First-principles data

VGe2 (space group I4/mmm) / DFT (PBEsol) / cell volume V 85.62 Å³ / number of atoms in the cell 6
CuBa2S3 (space group P-6, No. 174) / SevenNet-0 (machine-learned potential) / cell volume V 213.4 Å³ / number of formula units Z 1
NiFeMn2 (space group P4/mmm, No. 123) / DFT-LDA / cell volume V (4 atoms) 42.84 Å³
Co2CaSi2 (space group I4/mmm, No. 139) / DFT (r2SCAN) / cell volume V 147.7 Å³ / number of formula units Z 2
rhombohedral germanium telluride / BEEF-vdW / cell volume V (hexagonal axes) 180.8 Å³ / number of formula units Z 3 / volume per atom 30.13 Å³
AlPtCaSr (space group R3m, No. 160) / MACE-MPA-0 (machine-learned potential) / cell volume V (hexagonal axes) 376.5 Å³ / number of formula units Z 3
La3Ca2Si3 (space group P63/mcm, No. 193) / DFT (PBEsol) / cell volume V 442.6 Å³ / number of atoms in the cell 16
NiCr4P (space group P4/mcc, No. 124) / DFT (PBE) / cell volume V (Z = 2) 138.0 Å³
AgRhTi (space group C2/c, No. 15) / DFT (PBEsol) / cell volume V (12 atoms) 181.9 Å³ / volume per atom 15.16 Å³
CdO (space group Cmc21) / DFT (r2SCAN) / cell volume V 131.8 Å³ / number of atoms in the cell 8
Ag2Co4WTi (space group P-4m2, No. 115) / MACE-MPA-0 (machine-learned potential) / cell volume V 108.3 Å³ / number of atoms in the cell 8
AlB3PAs3 (space group Pm, No. 6) / DFT (r2SCAN) / cell volume V 122.9 Å³ / number of atoms in the cell 8 / volume per atom 15.37 Å³
Hf5C4Se (space group R-3m, No. 166) / DFT (r2SCAN) / cell volume V (hexagonal axes, Z = 3) 417.2 Å³
GaIn3P2As2 (space group R3m, No. 160) / DFT (PBE) / cell volume V (hexagonal axes) 1276 Å³ / number of formula units Z 6
AlGaB2P4 (space group Cm, No. 8) / DFT (r2SCAN) / cell volume V 250.6 Å³ / number of formula units Z 2
InLaBaSiO6 (space group F-43m, No. 216) / DFT (r2SCAN) / cell volume V 488.8 Å³ / number of formula units Z 4
CdCu2SiSe2Te2 (space group Fmm2, No. 42) / DFT (r2SCAN) / cell volume V (32 atoms) 804.3 Å³ / volume per atom 25.13 Å³
Nb3Mo2Cu (space group P4/mmm) / DFT-LDA / cell volume V (Z = 1) 92.80 Å³ / volume per atom 15.47 Å³
K2PdAs2 (space group Cmcm) / DFT (r2SCAN) / cell volume V 567.2 Å³ / number of formula units Z 4
HfSn2GeO6 (space group R3, No. 146) / r2SCAN+rVV10 / cell volume V (hexagonal axes, 30 atoms) 471.1 Å³
silicon / PET-OMAD-S (machine-learned potential) / cell volume V 160.4 Å³ / number of atoms in the cell 8
Y6ZnGe2S14 (space group P3) / hybrid DFT (HSE06) / cell volume V (23 atoms) 482.1 Å³
SnWTe4 (space group Pmn21, No. 31) / rev-vdW-DF2 / cell volume V (Z = 2) 354.0 Å³
Sn4PdBa (space group Cmcm, No. 63) / DFT (r2SCAN) / cell volume V (24 atoms) 644.6 Å³ / volume per atom 26.86 Å³